DFT results

KRhO2 [R-3m]
functional: HSE06
calculated direct gap E_g^dir: 3.55 eV
bandgap calculated with spin–orbit coupling (SOC): 3.27 eV

Ca5In2Sn [I4/mcm]
functional: r2SCAN
bulk modulus B: 30 GPa

NH4CuPO4·H2O [P21/c]
functional: r2SCAN+rVV10
first-neighbor distance r(H–O): 0.99 Å
first-neighbor distance r(N–H): 1.03 Å
first-neighbor distance r(P–O): 1.53 Å
first-neighbor distance r(Cu–O): 1.92 Å

YZrCu2 [P4/mmm]
functional: r2SCAN
log-log slope of magnetic moment versus volume: -2.17
bulk modulus B: 94.8 GPa

B5N3PAs [Imm2]
functional: evGW0@r2SCAN
calculated VBM–CBM gap: 1.38 eV

ordered Sr0.75Ca0.25Al2 [R3m]
functional: r2SCAN
DOS at the Fermi level: 0.45 per eV per atom

LaSbS2Br2 [P21/c], Br on the S site (Br_S), site 4e at 0.16 0.07 0.81
functional: r2SCAN+rVV10 with HSE06 band edges
remark: further charges may be stable
zero-phonon line for hole capture in charge state 0: 2.05 eV
Franck–Condon relaxation energy on hole trapping by the 0 charge state: 0.71 eV
average phonon energy for hole capture in charge state 0: 17 meV
lower limit on the Huang–Rhys factor for hole capture by a center of charge 0: 42.9
classical activation energy for non-radiative capture of a hole by the defect with charge 0: 0.63 eV
emission peak energy for radiative hole capture in charge state 0: 1.33 eV

ZnNi2O3(O2) [C2/m], (100) slab, outermost layer Zn, subsurface O
functional: r2SCAN
direction-averaged surface stress (tensile positive): -0.6 N/m

ZrTiIr6 [P4/mmm]
functional: PET-MAD-S 1.6 (machine-learned potential)
elastic constant C44: 211.7 GPa
Poisson's ratio (Voigt–Reuss–Hill average): 0.228
v_L (polycrystal): 5.098 km/s
transverse acoustic velocity v_T in polycrystalline form: 3.027 km/s
Debye temperature (elastic): 405.5 K

ordered Cd0.25Zn0.75Se [P-4m2], Zn-site vacancy (V_Zn), site 2f at 0.5 0.5 0.26
functional: HSE06
remark: further charges may be stable
(+2/0) level relative to the valence band maximum: 0.29 eV
(+2/0) level's depth below the conduction band minimum: 1.81 eV
(0/-1) level relative to the valence band maximum: 0.64 eV
(0/-1) level's depth below the conduction band minimum: 1.46 eV
(-1/-2) level relative to the valence band maximum: 0.68 eV
(-1/-2) level's depth below the conduction band minimum: 1.42 eV

SnSTe [I212121], -2% uniaxial strain along [100]
functional: PBEsol+D3
remark: doubtful: it relaxed to a cell whose proportions differ from the given one's by over 8%
volume per atom: 30.7 A^3/atom

Cr2PtCu [P4/mmm]
functional: r2SCAN
enthalpy of formation: -0.10 eV per atom